With DFT (r2SCAN), we obtain for Ge3La2Ni2 (Cmcm) a mean Bader basin volume (La) of 21.3 Å³, a mean Bader basin volume (Ni) of 15.0 Å³ and a mean Bader basin volume (Ge) of 21.7 Å³.

With DFT (r2SCAN), we obtain for YSc5N6 (C2/m) a mean Bader basin volume (Y) of 11.9 Å³, a mean Bader basin volume (Sc) of 8.9 Å³ and a mean Bader basin volume (N) of 14.5 Å³.

Calculations on AcLiMgSe3 (P2_1/m) with DFT (r2SCAN) yield a mean Bader basin volume (Li) of 3.4 Å³, a mean Bader basin volume (Mg) of 6.4 Å³, a mean Bader basin volume (Ac) of 25.7 Å³ and a mean Bader basin volume (Se) of 37.2 Å³.

Calculations on V7Fe (I4/mmm) with DFT (r2SCAN) yield a mean Bader basin volume (V) of 12.4 Å³ and a mean Bader basin volume (Fe) of 15.9 Å³.

Calculations on Al2Ba3Zn9 (Immm) with DFT (r2SCAN) yield a mean Bader basin volume (Ba) of 27.5 Å³, a mean Bader basin volume (Zn) of 22.7 Å³ and a mean Bader basin volume (Al) of 17.0 Å³.

Calculations on BaO7Os2Rb2 (I4/mmm) with DFT (r2SCAN) yield a mean Bader basin volume (Rb) of 23.4 Å³, a mean Bader basin volume (Ba) of 19.8 Å³, a mean Bader basin volume (Os) of 10.8 Å³ and a mean Bader basin volume (O) of 12.4 Å³.

With DFT (r2SCAN), we obtain for K2O7Tl4 (P-31m) a mean Bader basin volume (K) of 20.6 Å³, a mean Bader basin volume (Tl) of 17.1 Å³ and a mean Bader basin volume (O) of 15.5 Å³.

With DFT (r2SCAN), we obtain for Au8Bi3Sr (R3m) a mean Bader basin volume (Sr) of 17.7 Å³, a mean Bader basin volume (Au) of 21.1 Å³ and a mean Bader basin volume (Bi) of 25.4 Å³.

Calculations on Ca3Pd2Sb3 (Cmcm) with DFT (r2SCAN) yield a mean Bader basin volume (Ca) of 14.8 Å³, a mean Bader basin volume (Pd) of 25.5 Å³ and a mean Bader basin volume (Sb) of 33.7 Å³.

With DFT (r2SCAN), we obtain for Ba3V2O3S4 (P63) a mean Bader basin volume (Ba) of 26.2 Å³, a mean Bader basin volume (V) of 8.9 Å³, a mean Bader basin volume (O) of 16.8 Å³ and a mean Bader basin volume (S) of 30.4 Å³.

Calculations on Cl3FV2 (C2/m) with r2SCAN+U+rVV10 yield a mean Bader basin volume (V) of 11.0 Å³, a mean Bader basin volume (Cl) of 27.3 Å³ and a mean Bader basin volume (F) of 14.2 Å³.

With r2SCAN+U, we obtain for F14K5Ti3 (P4/mnc) a mean Bader basin volume (K) of 19.6 Å³, a mean Bader basin volume (Ti) of 8.0 Å³ and a mean Bader basin volume (F) of 16.1 Å³.

With r2SCAN+rVV10, we obtain for C14H14N4O2 (P-1) a mean Bader basin volume (C) of 9.1 Å³, a mean Bader basin volume (H) of 6.3 Å³, a mean Bader basin volume (O) of 18.0 Å³ and a mean Bader basin volume (N) of 11.4 Å³.

Calculations on Al3HfIr2 (Pmc2_1) with DFT (r2SCAN) yield a mean Bader basin volume (Hf) of 12.9 Å³, a mean Bader basin volume (Ir) of 30.5 Å³ and a mean Bader basin volume (Al) of 6.7 Å³.

Calculations on ordered In0.75Al0.25As (P-43m) with r2SCAN+rVV10 yield a mean Bader basin volume (In) of 23.0 Å³, a mean Bader basin volume (Al) of 7.8 Å³ and a mean Bader basin volume (As) of 34.0 Å³.

With DFT (r2SCAN), we obtain for CsO2Sc (I-42d) a mean Bader basin volume (Cs) of 33.9 Å³, a mean Bader basin volume (Sc) of 10.0 Å³ and a mean Bader basin volume (O) of 19.5 Å³.

Calculations on InMg8Zn2 (Immm) with DFT (r2SCAN) yield a mean Bader basin volume (Mg) of 9.1 Å³, a mean Bader basin volume (Zn) of 48.7 Å³ and a mean Bader basin volume (In) of 59.0 Å³.

Calculations on Ca2MnO6Ta (P2_1/m) with r2SCAN+U yield a mean Bader basin volume (Ca) of 11.4 Å³, a mean Bader basin volume (Mn) of 8.1 Å³, a mean Bader basin volume (Ta) of 8.8 Å³ and a mean Bader basin volume (O) of 13.0 Å³.

Calculations on GaGeLaY (Amm2) with DFT (r2SCAN) yield a mean Bader basin volume (La) of 25.1 Å³, a mean Bader basin volume (Y) of 18.9 Å³, a mean Bader basin volume (Ga) of 26.9 Å³ and a mean Bader basin volume (Ge) of 30.9 Å³.

With DFT (r2SCAN), we obtain for Ti3SiCN (P-3m1) a mean Bader basin volume (Ti) of 8.6 Å³, a mean Bader basin volume (Si) of 20.2 Å³, a mean Bader basin volume (C) of 12.3 Å³ and a mean Bader basin volume (N) of 11.4 Å³.

Calculations on Sr(OH)F (strontium hydroxide fluoride) (Pmn2_1) with DFT (r2SCAN) yield a mean Bader basin volume (Sr) of 17.7 Å³, a mean Bader basin volume (O) of 20.5 Å³, a mean Bader basin volume (H) of 2.3 Å³ and a mean Bader basin volume (F) of 17.7 Å³.

Calculations on Ba7Pt3 (P6_3mc) with DFT (r2SCAN) yield a mean Bader basin volume (Ba) of 38.4 Å³ and a mean Bader basin volume (Pt) of 44.2 Å³.

Calculations on Y2ScIn3 (P4/mmm) with DFT (r2SCAN) yield a mean Bader basin volume (Y) of 18.6 Å³, a mean Bader basin volume (Sc) of 13.7 Å³ and a mean Bader basin volume (In) of 33.2 Å³.

With DFT (r2SCAN), we obtain for CuLaRu (Imma) a mean Bader basin volume (La) of 20.0 Å³, a mean Bader basin volume (Ru) of 19.6 Å³ and a mean Bader basin volume (Cu) of 14.9 Å³.

With r2SCAN+rVV10, we obtain for Rb2Au2ZrTe4 (C222) a mean Bader basin volume (Rb) of 29.1 Å³, a mean Bader basin volume (Au) of 28.2 Å³, a mean Bader basin volume (Zr) of 16.1 Å³ and a mean Bader basin volume (Te) of 42.0 Å³.

With DFT (r2SCAN), we obtain for Pt5Ag6 (C2/m) a mean Bader basin volume (Pt) of 17.6 Å³ and a mean Bader basin volume (Ag) of 15.1 Å³.

With DFT (r2SCAN), we obtain for Fr2CO3·3H2O (P2/c) a mean Bader basin volume (Fr) of 39.5 Å³, a mean Bader basin volume (H) of 1.8 Å³, a mean Bader basin volume (C) of 3.3 Å³ and a mean Bader basin volume (O) of 18.0 Å³.

With DFT (r2SCAN), we obtain for AgF3Zn (Cmcm) a mean Bader basin volume (Ag) of 19.6 Å³, a mean Bader basin volume (Zn) of 8.2 Å³ and a mean Bader basin volume (F) of 12.8 Å³.

With DFT (r2SCAN), we obtain for HfN (P63/mmc) a mean Bader basin volume (Hf) of 11.5 Å³ and a mean Bader basin volume (N) of 11.7 Å³.

Calculations on MnPt14Rh (Amm2) with DFT (r2SCAN) yield a mean Bader basin volume (Mn) of 9.6 Å³, a mean Bader basin volume (Rh) of 14.0 Å³ and a mean Bader basin volume (Pt) of 15.7 Å³.

With DFT (r2SCAN), we obtain for hexagonal InSc3 (P6_3/mmc) a mean Bader basin volume (Sc) of 16.2 Å³ and a mean Bader basin volume (In) of 40.4 Å³.

Calculations on IrKLi6O6 (R-3m) with DFT (r2SCAN) yield a mean Bader basin volume (K) of 17.4 Å³, a mean Bader basin volume (Li) of 2.9 Å³, a mean Bader basin volume (Ir) of 11.7 Å³ and a mean Bader basin volume (O) of 15.1 Å³.